DFT results

rhombohedral SrSn₂As₂ (R3̄m, #166) was studied in HSE06, where its HSE06 energy gap of a single layer in vacuum equals 1.44 eV.